Simulation summary

## NiPd2Sn4 in R-3m
r2SCAN results
intraband plasma frequency: 6.32 eV
r.m.s. Fermi speed: 9.64 ×10⁵ m/s
interconnect figure of merit ρλ: 12.0 ×10⁻¹⁶ Ω m²
smallest principal plasma frequency: 4.53 eV
highest plasma frequency ω_p in any direction: 7.05 eV
ρλ product along the best axis: 9.75 ×10⁻¹⁶ Ω m²

## La2NiIn in P4/mmm
r2SCAN results
intraband plasma frequency: 4.45 eV
r.m.s. Fermi speed: 5.41 ×10⁵ m/s
interconnect figure of merit ρλ: 14.3 ×10⁻¹⁶ Ω m²
smallest principal plasma frequency: 4.25 eV
highest plasma frequency ω_p in any direction: 4.54 eV
ρλ product along the best axis: 13.0 ×10⁻¹⁶ Ω m²

## YNbAsO in P4/nmm
r2SCAN results
intraband plasma frequency: 3.22 eV
r.m.s. Fermi speed: 4.16 ×10⁵ m/s
interconnect figure of merit ρλ: 27.1 ×10⁻¹⁶ Ω m²
smallest principal plasma frequency: 0.24 eV
highest plasma frequency ω_p in any direction: 3.94 eV
ρλ product along the best axis: 18.2 ×10⁻¹⁶ Ω m²

## Nb6Ru5Cu in Immm
r2SCAN results
intraband plasma frequency: 4.26 eV
r.m.s. Fermi speed: 3.47 ×10⁵ m/s
interconnect figure of merit ρλ: 10.7 ×10⁻¹⁶ Ω m²
smallest principal plasma frequency: 4.00 eV
highest plasma frequency ω_p in any direction: 4.38 eV
ρλ product along the best axis: 9.73 ×10⁻¹⁶ Ω m²

## Y3NiIr in C2/m
r2SCAN results
intraband plasma frequency: 2.51 eV
r.m.s. Fermi speed: 2.60 ×10⁵ m/s
interconnect figure of merit ρλ: 22.9 ×10⁻¹⁶ Ω m²
smallest principal plasma frequency: 1.89 eV
highest plasma frequency ω_p in any direction: 2.85 eV
ρλ product along the best axis: 16.9 ×10⁻¹⁶ Ω m²

## Rb2BaInAs2 in Pmc21
r2SCAN+rVV10 results
intraband plasma frequency: 1.67 eV
r.m.s. Fermi speed: 3.99 ×10⁵ m/s
interconnect figure of merit ρλ: 72.2 ×10⁻¹⁶ Ω m²
smallest principal plasma frequency: 0.44 eV
highest plasma frequency ω_p in any direction: 2.50 eV
ρλ product along the best axis: 32.8 ×10⁻¹⁶ Ω m²

## Nd5Ir2 in C2/c
r2SCAN results
intraband plasma frequency: 2.05 eV
r.m.s. Fermi speed: 2.23 ×10⁵ m/s
interconnect figure of merit ρλ: 27.8 ×10⁻¹⁶ Ω m²
smallest principal plasma frequency: 1.98 eV
highest plasma frequency ω_p in any direction: 2.12 eV
ρλ product along the best axis: 26.6 ×10⁻¹⁶ Ω m²

## Zr3CoZn in C2/m
r2SCAN results
intraband plasma frequency: 2.48 eV
r.m.s. Fermi speed: 2.06 ×10⁵ m/s
interconnect figure of merit ρλ: 17.9 ×10⁻¹⁶ Ω m²
smallest principal plasma frequency: 1.99 eV
highest plasma frequency ω_p in any direction: 2.97 eV
ρλ product along the best axis: 12.8 ×10⁻¹⁶ Ω m²

## Zr2Mo4C3As3 in C2/c
r2SCAN results
intraband plasma frequency: 2.55 eV
r.m.s. Fermi speed: 2.86 ×10⁵ m/s
interconnect figure of merit ρλ: 23.1 ×10⁻¹⁶ Ω m²
smallest principal plasma frequency: 2.16 eV
highest plasma frequency ω_p in any direction: 2.97 eV
ρλ product along the best axis: 18.4 ×10⁻¹⁶ Ω m²

## V2S3 in P-1
r2SCAN results
intraband plasma frequency: 0.60 eV
r.m.s. Fermi speed: 1.20 ×10⁵ m/s
interconnect figure of merit ρλ: 190 ×10⁻¹⁶ Ω m²
smallest principal plasma frequency: 0.35 eV
highest plasma frequency ω_p in any direction: 0.85 eV
ρλ product along the best axis: 101 ×10⁻¹⁶ Ω m²

## CaRhSn in Pnma
r2SCAN results
intraband plasma frequency: 3.94 eV
r.m.s. Fermi speed: 4.73 ×10⁵ m/s
interconnect figure of merit ρλ: 15.7 ×10⁻¹⁶ Ω m²
smallest principal plasma frequency: 3.08 eV
highest plasma frequency ω_p in any direction: 4.80 eV
ρλ product along the best axis: 10.7 ×10⁻¹⁶ Ω m²

## BaRhSb in P2_13
r2SCAN+rVV10 results
intraband plasma frequency: 2.25 eV
r.m.s. Fermi speed: 4.81 ×10⁵ m/s
interconnect figure of merit ρλ: 47.0 ×10⁻¹⁶ Ω m²

## Ni2PtCu3 in R-3m
r2SCAN results
intraband plasma frequency: 4.82 eV
r.m.s. Fermi speed: 3.95 ×10⁵ m/s
interconnect figure of merit ρλ: 9.93 ×10⁻¹⁶ Ω m²
smallest principal plasma frequency: 4.48 eV
highest plasma frequency ω_p in any direction: 4.98 eV
ρλ product along the best axis: 9.56 ×10⁻¹⁶ Ω m²

## CaPd in Pnma
r2SCAN results
intraband plasma frequency: 2.33 eV
r.m.s. Fermi speed: 3.64 ×10⁵ m/s
interconnect figure of merit ρλ: 38.3 ×10⁻¹⁶ Ω m²
smallest principal plasma frequency: 2.20 eV
highest plasma frequency ω_p in any direction: 2.49 eV
ρλ product along the best axis: 35.0 ×10⁻¹⁶ Ω m²

## Sc6ZnIn5 in Cmmm
r2SCAN results
intraband plasma frequency: 3.24 eV
r.m.s. Fermi speed: 4.16 ×10⁵ m/s
interconnect figure of merit ρλ: 22.6 ×10⁻¹⁶ Ω m²
smallest principal plasma frequency: 2.40 eV
highest plasma frequency ω_p in any direction: 3.65 eV
ρλ product along the best axis: 19.2 ×10⁻¹⁶ Ω m²

## C14 MgZn2
r2SCAN results
intraband plasma frequency: 5.13 eV
r.m.s. Fermi speed: 8.39 ×10⁵ m/s
interconnect figure of merit ρλ: 16.8 ×10⁻¹⁶ Ω m²
smallest principal plasma frequency: 5.03 eV
highest plasma frequency ω_p in any direction: 5.17 eV
ρλ product along the best axis: 16.2 ×10⁻¹⁶ Ω m²

## CaCo2GeC in Cmcm
r2SCAN results
intraband plasma frequency: 3.73 eV
r.m.s. Fermi speed: 4.06 ×10⁵ m/s
interconnect figure of merit ρλ: 15.0 ×10⁻¹⁶ Ω m²
smallest principal plasma frequency: 3.41 eV
highest plasma frequency ω_p in any direction: 3.97 eV
ρλ product along the best axis: 12.5 ×10⁻¹⁶ Ω m²

## Zr4NbTe4 in I4/m
r2SCAN results
intraband plasma frequency: 2.33 eV
r.m.s. Fermi speed: 3.38 ×10⁵ m/s
interconnect figure of merit ρλ: 32.6 ×10⁻¹⁶ Ω m²
smallest principal plasma frequency: 2.01 eV
highest plasma frequency ω_p in any direction: 2.87 eV
ρλ product along the best axis: 21.7 ×10⁻¹⁶ Ω m²

## Hf2InP in R-3m
r2SCAN results
intraband plasma frequency: 3.39 eV
r.m.s. Fermi speed: 5.45 ×10⁵ m/s
interconnect figure of merit ρλ: 24.7 ×10⁻¹⁶ Ω m²
smallest principal plasma frequency: 3.33 eV
highest plasma frequency ω_p in any direction: 3.51 eV
ρλ product along the best axis: 23.8 ×10⁻¹⁶ Ω m²

## CaCd2In in Cmcm
r2SCAN results
intraband plasma frequency: 4.29 eV
r.m.s. Fermi speed: 7.38 ×10⁵ m/s
interconnect figure of merit ρλ: 20.9 ×10⁻¹⁶ Ω m²
smallest principal plasma frequency: 3.55 eV
highest plasma frequency ω_p in any direction: 5.10 eV
ρλ product along the best axis: 15.5 ×10⁻¹⁶ Ω m²

## LaMnGe3 in I4mm
r2SCAN results
intraband plasma frequency: 1.86 eV
r.m.s. Fermi speed: 2.39 ×10⁵ m/s
interconnect figure of merit ρλ: 37.0 ×10⁻¹⁶ Ω m²
smallest principal plasma frequency: 1.38 eV
highest plasma frequency ω_p in any direction: 2.05 eV
ρλ product along the best axis: 31.5 ×10⁻¹⁶ Ω m²

## La4SnBi2Se in P2/m
r2SCAN+rVV10 results
intraband plasma frequency: 1.50 eV
r.m.s. Fermi speed: 4.85 ×10⁵ m/s
interconnect figure of merit ρλ: 111 ×10⁻¹⁶ Ω m²
smallest principal plasma frequency: 1.37 eV
highest plasma frequency ω_p in any direction: 1.58 eV
ρλ product along the best axis: 101 ×10⁻¹⁶ Ω m²

## Zr2MnGa in P4/mmm
r2SCAN results
intraband plasma frequency: 2.89 eV
r.m.s. Fermi speed: 3.26 ×10⁵ m/s
interconnect figure of merit ρλ: 22.2 ×10⁻¹⁶ Ω m²
smallest principal plasma frequency: 1.62 eV
highest plasma frequency ω_p in any direction: 3.35 eV
ρλ product along the best axis: 16.9 ×10⁻¹⁶ Ω m²

## Fe5IrPt4 in Pmmm
r2SCAN results
intraband plasma frequency: 3.22 eV
r.m.s. Fermi speed: 3.73 ×10⁵ m/s
interconnect figure of merit ρλ: 19.0 ×10⁻¹⁶ Ω m²
smallest principal plasma frequency: 2.38 eV
highest plasma frequency ω_p in any direction: 4.35 eV
ρλ product along the best axis: 10.7 ×10⁻¹⁶ Ω m²